Calculated properties

With a fit to the RPA's screening (on r2SCAN's bands), we obtain for rock salt zinc oxide an inverse range of the dielectric screening of 1.49 Å⁻¹.

Calculations on K2In2B2P4O16(OH)2 [P-1] with a fit to the RPA's screening (on r2SCAN's bands) yield an inverse range of the dielectric screening of 1.42 Å⁻¹.

Calculations on cubic NbRb3TeS3 [F-43m] with a fit to the RPA's screening (on r2SCAN's bands) yield an inverse range of the dielectric screening of 1.16 Å⁻¹.

Calculations on Li4Sr3CaGa3AlN8 [P-1] with a fit to the RPA's screening (on r2SCAN's bands) yield an inverse range of the dielectric screening of 1.33 Å⁻¹.